Calculated properties

At the r²SCAN level, monoclinic TiRhLaO6 in C2, no. 5 shows a net magnetic moment of 0.22 μB per atom.

According to r²SCAN, Ca3Cu4Zn4 in I-43m has an electron phonon coupling lambda of 0.24, a three lowest branches share of lambda of 23 %, a superconducting temperature of 0.00 K, a superconducting temperature anisotropic of 0.00 K, a Sommerfeld coefficient with phonon enhancement of 10 mJ/(K² mol of formula units) and a states of both spins at Fermi level of 0.32 per eV per atom.

At the r2SCAN+rVV10 level, rhombohedral Hf4MgTe8 in R-3m, no. 166 shows a permittivity at 633 nm (ε1) of 0.67 and a permittivity at 633 nm (ε2) of 8.5.

According to r²SCAN, the (10-2) surface of AgBi3O6 in P21/c (remark: perhaps lowered by a distortion) has a surface energy of 0.56 J/m².

At the r2SCAN+U level, monoclinic Fe6OF11 in Cm, no. 8 shows a gap slope with pressure of -11.5 meV/GPa, a theoretical gap slope with log volume of 1.30 eV, a log moment slope with log volume of 0.08 and a hydrostatic bulk modulus of 113 GPa.

According to r²SCAN, Rb2CdP2O7 in P21/c has an elastic constant (C44) of 9.3 GPa, an elastic constant (C55) of 17.8 GPa, an elastic constant (C66) of 13.3 GPa, an elastic constant (C15) of -1.9 GPa, an elastic constant (C25) of -0.9 GPa and an elastic constant (C35) of -2.2 GPa.

According to r²SCAN, tetragonal IrRuYP2 in I-4m2, no. 119 has a mean Bader charge (Y) of 1.75 e, a mean Bader charge (Ru) of -0.21 e, a mean Bader charge (Ir) of -0.69 e and a mean Bader charge (P) of -0.42 e.

According to r2SCAN+rVV10 with HSE06 band edges, the fcc Cu(111)/chalcopyrite CuBS2(103) interface (remark: this method failed a lab check: a barrier's change between two metals on one substrate) has an electron barrier of 1.10 eV and a hole barrier of 1.64 eV.